Compound, Space group, Case, Theory, Seebeck coefficient at room temperature and an electron concentration of 10²⁰ cm⁻³ in the constant relaxation time approximation [uV/K], Conductivity effective mass at an electron concentration of 10²⁰ cm⁻³ and 300 K [m_e], "Complexity factor (n-type, 10²⁰ carriers/cm³, 300 K)", Maximum n-type power factor at room temperature (τ = 10 fs) [μW/(cm K²)], "n-type PF_max (best axis, 300 K, τ = 10 fs) [μW/(cm K²)]", n-type power factor anisotropy at room temperature (best-axis peak over worst-axis value at the same doping)
PbBa3O, P6_3/mmc, "temperature: 300, bands: hse06, doping: 20", "Boltzmann transport at a constant relaxation time (r²SCAN's bands fitted to HSE06's, with spin-orbit coupling)", -83, 0.39, 2.1, 5.5, 7.2, 3.6